{"formula": "CdMgGe2P4", "sg": "I-4", "xc": "PET-OMAD-S (machine-learned potential)", "unit cell volume [Å³]": 352.1, "number of formula units Z": 2}
{"formula": "GaLiNaH2", "sg": "I4mm", "xc": "PET-OMat-S (machine-learned potential)", "unit cell volume (10 atoms) [Å³]": 130.3}
{"formula": "GaLa2P", "sg": "Cmcm", "xc": "r²SCAN+rVV10", "unit cell volume (Z = 4) [Å³]": 452.8, "volume per atom [Å³]": 28.30}
{"formula": "Sn2CuBaGe", "sg": "I4mm", "xc": "DFT (PBEsol)", "unit cell volume [Å³]": 239.7, "number of formula units Z": 2}
{"formula": "GaInPAs", "sg": "Cm", "xc": "MACE-MPA-0 (machine-learned potential)", "unit cell volume [Å³]": 403.2, "number of formula units Z": 4, "volume per atom [Å³]": 25.20}
{"formula": "AlGaZn2Ca", "sg": "Imm2", "xc": "r2SCAN meta-GGA", "unit cell volume [Å³]": 188.3, "number of formula units Z": 2}
{"formula": "SnAlNaTe3Se", "sg": "P1", "xc": "r2SCAN meta-GGA", "unit cell volume [Å³]": 248.8, "number of atoms in the cell": 7}
{"formula": "SnAgLi2", "sg": "F-43m", "xc": "DFT-LDA", "unit cell volume [Å³]": 261.5, "number of atoms in the cell": 16}
{"formula": "AgInSiS4", "sg": "I-4", "xc": "r2SCAN meta-GGA", "unit cell volume (14 atoms) [Å³]": 338.9}
{"formula": "Pd5PtAs", "sg": "P4/mmm", "xc": "r2SCAN meta-GGA", "unit cell volume (Z = 1) [Å³]": 109.9}
{"formula": "Nd3LaRb4Se8", "sg": "R-3m", "xc": "r²SCAN+rVV10", "unit cell volume (hexagonal axes) [Å³]": 1563, "number of atoms in the cell": 48}
{"formula": "ordered AlP0.5Sb0.5", "sg": "Cm", "xc": "PET-OMat-S (machine-learned potential)", "unit cell volume (8 atoms) [Å³]": 202.1}